Computed values

HSE predicts that Na3TlO2 [Pnma] has an electronic permittivity of 4.26, a refractive index of 2.07, a birefringence of 0.055, a reflectance below the gap of 0.121 and an electronic polarisability of 12.7 Å³ per formula unit.
r2SCAN+rVV10 predicts that monoclinic Sr5YS6 [C2/m, monoclinic] has a field gradient Vzz (Y) of -0.09 ×10²¹ V/m² and a field gradient's asymmetry (Y) of 0.68.
vdW-DF2 predicts that tetragonal LaAgOSe [P4/nmm, tetragonal] (uniaxial strain ∥ [001]: -1%) has a volume of 22.1 Å³ per atom.
r²SCAN predicts that RbAg(NO3)2 [P21/c] has a mean electron effective mass of 2.50 electron masses.
r²SCAN predicts that NbNi9Ge2 [P4/mmm] has a shear modulus of 96.6 GPa, a Young's modulus of 253 GPa, a Poisson ratio of 0.31, a density of 9.32 g/cm³, a hydrostatic bulk modulus of 218 GPa and a universal anisotropy index of 0.29.
r²SCAN gives monoclinic CuV(PO4)2 [P2_1/m, monoclinic] (temperature: 300 K) a median speed (heat carriers along the worst direction) of 1.7 km/s and a median lifetime (heat carriers along the worst direction) of 12 ps.
r²SCAN predicts that cubic Sc3Ir4Al8 [Fm-3m, cubic] has a states at the Fermi level of 0.47 per eV per atom.
r2SCAN+rVV10 predicts that Sr2NiGe [R3m] (remark: metallic, and in good metals electrons carry most of the heat) has an electronic thermal conductivity by Wiedemann Franz at 300 K (r2SCAN) of 13 W/(m K), a bulk over shear modulus of 2.56, a longitudinal sound speed of 3.14 km/s, a transverse sound speed of 1.59 km/s, a mean sound speed of 1.79 km/s, a Debye temperature of 169 K and a minimum lattice thermal conductivity of 0.36 W/(m K).
r²SCAN predicts that TaCuAu4 [P4/mmm] has a calculated band gap of 0.00 eV.
r²SCAN gives rhombohedral La2Pd6GeB [R-3m, rhombohedral] a mean Bader charge (La) of 1.62 e, a mean Bader charge (Pd) of -0.54 e, a mean Bader charge (Ge) of -0.17 e and a mean Bader charge (B) of 0.15 e.
r²SCAN gives monoclinic YHf5N6 [C2/m, monoclinic] a states at the Fermi level per eV per atom of its element (Y 4d) of 0.30, a states at the Fermi level per eV per atom of its element (Hf 5d) of 0.47 and a states at the Fermi level per eV per atom of its element (N 2p) of 0.092.
r²SCAN gives Ca3AuO [Pm-3m] a nearest neighbours (Ca–O) of 2.37 Å and a nearest neighbours (Ca–Au) of 3.35 Å.
r²SCAN gives orthorhombic KLaZnS3 [Pnma, orthorhombic] a field gradient Vzz (K) of 0.52 ×10²¹ V/m², a field gradient's asymmetry (K) of 0.16, a quadrupole coupling size (K) of 0.757 MHz, a highest NQR line (K) of 0.380 MHz, a field gradient Vzz (La) of 6.91 ×10²¹ V/m² and a field gradient's asymmetry (La) of 0.79.
rVV10 gives Hf4ZrS8Te2 [P3m1] an elastic constant C33 of 42.56 GPa, an elastic constant C44 of 9.66 GPa and a Poisson's ratio (Hill average) of 0.246.
r2SCAN+U predicts that trigonal NiInGaF6 (11-20) [P312, trigonal] (outermost layer F, subsurface F, from the bulk band edges) has a surface ionization energy of 6.40 eV.
HSE predicts that tetragonal Fe2RuZnC [P4/mmm, tetragonal] has a calculated band gap of 0.00 eV.